Compound  Symmetry  Functional  Result
Ga1 Ge1 Ta4  P4/mcc  r2SCAN  unit-cell volume 200.8 Å³; number of formula units Z 2
CaRhP  I41md  r2SCAN  unit-cell volume (Z = 4) 228.6 Å³